First-principles data

ErZrSb (No. 139)
functional: r2SCAN meta-GGA
volume of the conventional unit cell (Z = 4): 298.1 Å³

Nb2Co2In (No. 127)
functional: DFT (PBEsol)
conventional cell volume: 149.0 Å³
number of formula units Z: 2
volume per atom: 14.90 Å³

CeNiBi (No. 216)
functional: r2SCAN meta-GGA
cell volume (12 atoms): 290.6 Å³

carbon dioxide (CO2) (No. 136)
functional: r2SCAN+D3(BJ)
remark: doubtful: two programs disagree under rVV10
cell volume: 83.86 Å³
number of atoms in the cell: 6

BaBiS2F (No. 129)
functional: HSE06 hybrid DFT
unit cell volume: 248.2 Å³
number of formula units Z: 2

Ga8Sn (No. 139)
functional: SevenNet-0 (machine-learned potential)
unit-cell volume: 362.9 Å³
number of formula units Z: 2
volume per atom: 20.16 Å³

chalcopyrite magnesium germanium phosphide
functional: r2SCAN+rVV10
conventional cell volume (16 atoms): 350.1 Å³

CdGeNSb (No. 156)
functional: PET-OMat-S (machine-learned potential)
cell volume (4 atoms): 91.64 Å³

ThIr2 (Fd-3m)
functional: SevenNet-0 (machine-learned potential)
volume of the conventional unit cell (Z = 8): 459.2 Å³
volume per atom: 19.13 Å³

Sn2Ge5S7 (No. 166)
functional: r2SCAN meta-GGA
cell volume V (hexagonal axes, Z = 3): 878.6 Å³

BeB2S4 (No. 82)
functional: r2SCAN meta-GGA
volume of the unit cell: 198.0 Å³
number of atoms in the cell: 14

V2Mn5Co2Ga3 (No. 107)
functional: r2SCAN meta-GGA
cell volume V (24 atoms): 313.0 Å³
volume per atom: 13.04 Å³

Mo2NiAl3 (No. 166)
functional: r2SCAN meta-GGA
cell volume V (hexagonal axes): 247.2 Å³
number of formula units Z: 3

La5YO9 (Cm)
functional: MACE-MPA-0 (machine-learned potential)
volume of the conventional unit cell (Z = 2): 483.4 Å³
volume per atom: 16.11 Å³

Mn6SnBi (No. 187)
functional: PET-OMat-S (machine-learned potential)
cell volume: 110.6 Å³
number of formula units Z: 1

Nd3AlTe6 (No. 36)
functional: HSE06+D3
volume of the unit cell (Z = 4): 1296 Å³